Simulation summary

## Pd3Zn2O8 [C2/m], neutral Zn-on-Pd antisite (site 1 of 2), 26-atom cell
mBEEF results
total spin magnetic moment of the cell: 1.988 μ_B
max. atomic spin moment ms: 0.174 μ_B

## Fr2AgInCl6 [Fm-3m], neutral vacant Fr site (VFr), 40-atom cell
r2SCAN+D4 results
remark: doubtful
total spin magnetic moment of the cell: 1 μ_B

## Nb2O5 (niobia) [C2/m], Pt dopant on a Nb site (PtNb), 1 in 8
AM05 results
total spin magnetic moment of the cell: 1 μ_B
max. atomic spin moment ms: 0.358 μ_B

## Sc3MnAl3Si2 [P31m], Sb dopant on a Si site (SbSi), 1 in 6
optB88-vdW results
remark: not the ground state; doubtful
total spin magnetic moment of the cell: 3.517 μ_B